Calculated properties

## BiBO3 (No. 14)
r²SCAN results
rms displacement along one axis at 0 K (Bi): 0.032 Å
rms displacement along one axis at 0 K (B): 0.054 Å
rms displacement along one axis at 0 K (O): 0.063 Å

## MoSBr (No. 216)
r²SCAN results
rms displacement along one axis at 0 K (Mo): 0.033 Å
rms displacement along one axis at 0 K (S): 0.046 Å
rms displacement along one axis at 0 K (Br): 0.042 Å